Task: estimate the r2SCAN+U result for PrMn7O12 (space group Im-3).
Answer: mass density 5.70 g/cc, decomposition energy (negative if stable) 10 meV/atom and electronic density of states at the Fermi level N(E_F) 0.14 per eV per atom

Task: estimate the PBEsol result for potassium tetrabromopalladate (space group P4/mmm) (under uniaxial strain of +1% in the [001] direction).
Answer: lowest ω_opt(Γ) (< 0 if imaginary) 45.82 cm-1

Task: estimate the VASP (PBEsol with hybrid band edges) result for lithium-doped ZnO with a dopant concentration of 10^15.6 cm⁻³, annealed at 700 °C after growth at 700 °C, an anion share of 0.85 and a hydrogen partial pressure of 10^0 bar (remark: hydrogen from H2 or its compound with the anion, whichever gives it the lower chemical potential).
Answer: acceptor energy level 0.400 eV

Task: estimate the PBE result for NbCu2Ir (space group P4/mmm) (lattice parameters set to NbRu2Ir values).
Answer: mean density of states in a window of roughly ±0.2 eV centred on E_F 0.979 states/eV per atom and average Fermi velocity 3.234 10⁵ m/s